First-principles data

Within MS-PBEl, the Ge<sub>Mo</sub> defect in gamma-molybdenum monocarbide [#187] (on 1 of 18 sublattice sites) is found to have a density of states within about 0.4 eV of the Fermi level of 0.286 states/eV per atom.

3R-niobium(IV) selenide was studied in TASK, where its density of states within about 0.4 eV of the Fermi level equals 0.686 states/eV per atom.

ordered Ta<sub>0.5</sub>Nb<sub>1.5</sub>C [#31] was studied in DFT (LDA), where its density of states within about 0.4 eV of the Fermi level equals 0.433 states/eV per atom.

Within r2SCAN+SOC, the Ti<sub>Sc</sub> defect (10-fold site) in FeSc<sub>3</sub>Si<sub>3</sub> [#12] (on 1 of 18 sublattice sites) is found to have a density of states within about 0.4 eV of the Fermi level of 0.587 states/eV per atom.

Within r2SCAN+rVV10, Co<sub>2</sub>FeW [#123] is found to have a density of states within about 0.4 eV of the Fermi level of 0.750 states/eV per atom.

AsBiLa<sub>3</sub>Sb [#15] (at a pressure of 1 GPa) was studied in DFT-r2SCAN, where its density of states within about 0.4 eV of the Fermi level equals 0.126 states/eV per atom.

Ge<sub>8</sub>Pb<sub>3</sub>Sn [#25] (at a pressure of 1 GPa) was studied in DFT-PBEsol, where its density of states within about 0.4 eV of the Fermi level equals 0.173 states/eV per atom.

Within DFT-HSE06, the Sc<sub>Ta</sub> defect in A15 AuTa<sub>3</sub> (Sc doping level: 8.33%) is found to have a density of states within about 0.4 eV of the Fermi level of 0.760 states/eV per atom.

The Ag<sub>Au</sub> defect (next to 6 Al) in Al<sub>5</sub>Au<sub>5</sub>Sr<sub>2</sub> [#47] (on 1 of 10 sublattice sites) was studied in WC, where its density of states within about 0.4 eV of the Fermi level equals 0.372 states/eV per atom.

Within DFT-r2SCAN, cubic perovskite BaNbO<sub>3</sub> is found to have a density of states within about 0.4 eV of the Fermi level of 0.253 states/eV per atom.

TaNb2MoCo8 [P3m1] (at 10 GPa) was studied in DFT-r2SCAN, where its density of states within about 0.4 eV of the Fermi level equals 1.139 states/eV per atom and its spin polarisation near the Fermi level equals -22.55 %.

Within optPBE-vdW, the Cr<sub>W</sub><sup>×</sup> defect in Cr<sub>2</sub>W [#227] (24-atom host supercell) is found to have a density of states within about 0.4 eV of the Fermi level of 1.300 states/eV per atom, a spin polarisation near the Fermi level of 1.26 %, a net spin moment of the cell of 3.175 μB and a largest spin moment on one atom of 2.079 μB.

Within r2SCAN+SOC, W substituting for Hf in CaHfCu4Al2 [P-6m2] (1 in 4) is found to have a density of states within about 0.4 eV of the Fermi level of 0.379 states/eV per atom.

Within DFT-PBEsol, D1a Ni<sub>4</sub>W is found to have a density of states within about 0.4 eV of the Fermi level of 1.006 states/eV per atom.

Within DFT-PBEsol, the V<sub>Sc</sub><sup>×</sup> defect (site 1 of 2) in AsSc<sub>3</sub>Te<sub>2</sub> [#15] (36-atom host supercell) is found to have a density of states within about 0.4 eV of the Fermi level of 0.480 states/eV per atom.

Within r2SCAN+rVV10, Mn2PtNi9 [P-3m1] is found to have a density of states within about 0.4 eV of the Fermi level of 0.791 states/eV per atom, a spin polarisation near the Fermi level of -55.63 % and a largest spin moment on one atom of 3.727 μB.

Ti3Se2S4 [C2/m] was studied in DFT (LDA), where its density of states within about 0.4 eV of the Fermi level equals 0.314 states/eV per atom, its energy of mixing from TiSe2 and TiS2 in the P-3m1 structure equals 1.357 meV/atom and its highest zone-centre vibration of the computed cell equals 378.2 cm⁻¹.

dizirconium silicide (Zr<sub>2</sub>Si) [#140] was studied in DFT (LDA), where its density of states within about 0.4 eV of the Fermi level equals 0.625 states/eV per atom.

Within DFT-PBEsol, Ni substituting for Co (6-fold site) in Zr4Co7Ge6 [Im-3m] (1 in 14) is found to have a density of states within about 0.4 eV of the Fermi level of 0.585 states/eV per atom.

Within HSE12, the V<sub>Co</sub><sup>×</sup> defect in CoHf<sub>3</sub> [#63] (24-atom host supercell) is found to have a density of states within about 0.4 eV of the Fermi level of 0.769 states/eV per atom.

Rh<sub>5</sub>Zr [#10] was studied in DFT-r2SCAN, where its density of states within about 0.4 eV of the Fermi level equals 1.034 states/eV per atom.

Within r2SCAN+D3(BJ)-ATM, ZrNb2N3 [R32] is found to have a density of states within about 0.4 eV of the Fermi level of 0.327 states/eV per atom.

Ni2SSe [Cmmm] was studied in WC, where its density of states within about 0.4 eV of the Fermi level equals 0.748 states/eV per atom and its energy relative to the P-4m2 order equals 44.02 meV/atom.

The V<sub>Zn</sub><sup>×</sup> defect in LaSc<sub>2</sub>Zn [#123] (32-atom host supercell) was studied in DFT-PBEsol, where its density of states within about 0.4 eV of the Fermi level equals 1.288 states/eV per atom.